DFT (PBEsol) predicts that CoGe2 (Fm-3m) has an electron-phonon coupling parameter of 0.505 and an average distance an electron travels between collisions at 300 K of 6.089 nm. r2SCAN meta-GGA predicts that Ti2InAl3 (Cmmm) has an electron-phonon coupling parameter of 0.195 and an average distance an electron travels between collisions at 300 K of 12.78 nm. r2SCAN meta-GGA gives dinickel silicide (Pmmn) an electron-phonon coupling parameter of 0.195 and an average distance an electron travels between collisions at 300 K of 12.69 nm. r2SCAN meta-GGA gives MoCu4Al (Cmmm) an electron-phonon coupling parameter of 0.519 and an average distance an electron travels between collisions at 300 K of 5.898 nm. r2SCAN meta-GGA predicts that palladium has an electron-phonon coupling parameter of 0.381 and an average distance an electron travels between collisions at 300 K of 7.798 nm. r2SCAN meta-GGA gives AuNiSb (F-43m) an electron-phonon coupling parameter of 0.480 and an average distance an electron travels between collisions at 300 K of 7.450 nm. r2SCAN meta-GGA gives HfTi2WN4 (Pmm2) an electron-phonon coupling parameter of 0.645 and an average distance an electron travels between collisions at 300 K of 3.152 nm. r2SCAN meta-GGA predicts that Mo2RhCu (Pmmm) (on the lattice of Mo2RhPt) has an electron-phonon coupling parameter of 0.765 and an average distance an electron travels between collisions at 300 K of 4.939 nm. r2SCAN meta-GGA gives Hf3TaN4 (Pmm2) an electron-phonon coupling parameter of 0.543 and an average distance an electron travels between collisions at 300 K of 5.520 nm.